Simulation summary

formula  space group  theory  remark  total magnetic moment [μB/formula unit]
ScInGaCrO6  R3  PBEsol+SOC  another spin order may be lower  3.00